At the MEAM (force field) level, L10 CoNi (P4/mmm) shows a cell volume V of 22.03 Å³, a number of formula units Z of 1 and a volume per atom of 11.01 Å³.

At the optB88-vdW level, hexagonal CaPt3Al2 (P6/mmm) shows a cell volume V (Z = 1) of 107.9 Å³.

At the r²SCAN level, Li2RuO3 (C2/m) shows a cell volume V (24 atoms) of 208.8 Å³.

According to GGA-PBEsol, trigonal Sc3PtZn2 (P-3m1) has a cell volume V (Z = 1) of 105.7 Å³.

At the GGA-PBEsol level, rhombohedral Zn5S2Se2Te (R3m) shows a cell volume V (hexagonal axes, 30 atoms) of 665.2 Å³ and a volume per atom of 22.17 Å³.

According to MACE-MPA-0 (machine-learned potential), trigonal ZrTa7C4 (P3m1) has a cell volume V (Z = 1) of 169.2 Å³ and a volume per atom of 14.10 Å³.

According to r2SCAN+rVV10, tetragonal Cu16Cd8Sn7GeTe32 (I-42m) has a cell volume V of 3794 Å³ and a number of formula units Z of 2.

According to LDA, ZrCuGa (P63/mmc) has a cell volume V of 93.90 Å³ and a number of atoms in the cell of 6.

According to MACE-MPA-0 (machine-learned potential), tetragonal MnLa2C2 (I4/mmm) has a cell volume V of 199.0 Å³, a number of formula units Z of 2 and a volume per atom of 19.90 Å³.

At the GGA-PBEsol level, hexagonal TiWCo6 (P-6m2) shows a cell volume V of 88.24 Å³, a number of atoms in the cell of 8 and a volume per atom of 11.03 Å³.

At the revPBE+D3 level, orthorhombic Li2CdGeS4 (Pmn21) shows a cell volume V (Z = 2) of 324.2 Å³.

According to r²SCAN, orthorhombic Hg4Se3S (Pmn21) has a cell volume V of 458.6 Å³, a number of formula units Z of 2 and a volume per atom of 28.66 Å³.

According to GGA-PBEsol, MgZn5CdS7 (Cm) has a cell volume V of 570.2 Å³ and a number of formula units Z of 2.

At the r²SCAN level, rhombohedral Sr4Pt2Au (R-3m) shows a cell volume V (hexagonal axes, 21 atoms) of 612.5 Å³.

According to r²SCAN, orthorhombic Cs2TlCuSnTe4 (P212121) has a cell volume V of 1400 Å³, a number of atoms in the cell of 36 and a volume per atom of 38.90 Å³.

At the GGA-PBEsol level, tetragonal LaPdGeP (P4/nmm) shows a cell volume V (Z = 2) of 165.5 Å³.